Simulation summary

Y4PdGa3 [Pmm2]
functional: r2SCAN
unit cell volume (Z = 1): 188.5 Å³

orthorhombic Si₂GeO₆ [C222, #21]
functional: SevenNet-0 (machine-learned potential)
unit cell volume (18 atoms): 268.1 Å³

monoclinic InVP₂Br₂ [Pm, #6]
functional: PBE+D3(BJ)
unit cell volume: 126.5 Å³
number of formula units Z: 1

alpha-quartz silica
functional: PBEsol
unit cell volume: 116.1 Å³
number of atoms in the cell: 9

tetragonal Fe₂MnSn [I4mm, #107]
functional: r2SCAN
unit cell volume: 117.2 Å³
number of formula units Z: 2

Ca8Cu [Fm-3m]
functional: r2SCAN
unit cell volume (36 atoms): 1430 Å³

orthorhombic MoIr [Cmmm, #65]
functional: MS0
unit cell volume: 117.3 Å³
number of atoms in the cell: 8

hexagonal BaZnOSe [P6₃mc, #186]
functional: r2SCAN
unit cell volume (8 atoms): 184.1 Å³

orthorhombic ordered Sn₀.₂₅Si₀.₂₅Ge₀.₅ [Imm2, #44]
functional: PBEsol
unit cell volume (16 atoms): 395.3 Å³

hexagonal Sc₃Ti₃FeSb₂ [P-62m, #189]
functional: PBEsol
unit cell volume: 173.0 Å³
number of atoms in the cell: 9

rhombohedral Mg₈ScPt₆ [R-3, #148]
functional: PET-OMAD-S (machine-learned potential)
unit cell volume (hexagonal axes, 45 atoms): 830.5 Å³

RaIrPtSe6 [P312]
functional: r2SCAN
unit cell volume (9 atoms): 268.1 Å³